Calculated properties

NaB2CN (Pmma); DFT-r2SCAN; magnetization M 0.00 μ_B/atom
NaHoTi2O6 (Pmn21); DFT-r2SCAN; ion-clamped dielectric constant 5.50; lowest Γ-point optical vibrational wavenumber 98 1/cm; maximum zone-center phonon frequency with LO-TO splitting 814 1/cm; mean infrared-active phonon frequency 156 1/cm